Calculated properties

## CdAu2GeTe2Se2 in C2
HSE06 with spin-orbit coupling where it matters, at 300 K results
valence-band DOS effective mass md* from HSE06: 0.98 m₀